InGaAl2N4 (C2/m) by PBE0 => cell volume V (16 atoms) 153.4 Å³
SrAu4Bi4 (I4/m, no. 87) by r²SCAN => unit cell volume (Z = 2) 496.5 Å³, volume per atom 27.58 Å³
ZrTa3C4 (Cmmm, no. 65) by r²SCAN => unit cell volume (16 atoms) 184.3 Å³
RbPbCl3 (R-3c) by HSE06 => unit-cell volume (hexagonal axes) 1047 Å³, number of formula units Z 6